First-principles data

NdAgPb [P63mc] | HSE06 (remark: 4f levels left out) | computed band-gap energy 0.0 eV